Calculated properties

Compound; Symmetry; Theory; Dominant Raman mode frequency [cm-1]; Percentage share of the strongest Raman line in the spectrum's area; Raman scattering efficiency of the most intense mode [×10⁻⁹ per cm per sr]; Total Raman scattering efficiency [×10⁻⁹ per cm per sr]; Average electronic permittivity εel
BaS3O9; #4; r2SCAN; 153; 17; 81; 490; 2.44